With r2SCAN meta-GGA, we obtain for NaBaYWO$_{6}$ (space group #216) a calculated least direct gap of 2.98 eV and a calculated band gap with spin-orbit coupling of 2.93 eV.
Calculations on Cr$_{4}$SnSe$_{8}$ (space group #216) with r2SCAN meta-GGA yield a formation energy of -0.73 eV/atom.